- Co₂HfGe₂ in Fmmm: r2SCAN conventional cell volume (Z = 4) 283.3 Å³
- K₂PbTe₂ in Cmc2₁: r²SCAN+rVV10 conventional cell volume 761.4 Å³, number of atoms in the cell 20, volume per atom 38.07 Å³
- V₇Pd in Im3̄m: PBE conventional cell volume (Z = 2) 217.1 Å³
- TaWAl in Fmm2: LDA conventional cell volume (36 atoms) 574.9 Å³
- Sr₂TiZrO₆ in P4/mmm: PBEsol conventional cell volume 130.3 Å³, number of formula units Z 1, volume per atom 13.03 Å³
- Pd₂HfGe₂ in I4/mmm: rVV10 conventional cell volume 177.1 Å³, number of formula units Z 2
- Dy₇AlS₅ in Cmcm: r2SCAN conventional cell volume 1175 Å³, number of formula units Z 4
- Sr₂TiSnO₆ in P4/mmm: PBEsol conventional cell volume (Z = 1) 126.8 Å³
- Pb2NiNpO8 in Cmmm: r²SCAN+U conventional cell volume (24 atoms) 322.6 Å³
- V5Cu in Cmmm: r²SCAN+D3(BJ)-ATM conventional cell volume 154.3 Å³, number of atoms in the cell 12
- SnNS₃ in R3̄: rev-vdW-DF2 conventional cell volume (hexagonal axes) 596.4 Å³, number of formula units Z 6, volume per atom 19.88 Å³
- C40 CrSi₂ in P6₂22: PBEsol conventional cell volume 104.3 Å³, number of formula units Z 3, volume per atom 11.58 Å³